## iridium monoboride [P4/nmm], (100)-oriented surface, 17.1-Å-thick slab
HISS results
calculated band-gap energy: 0.00 eV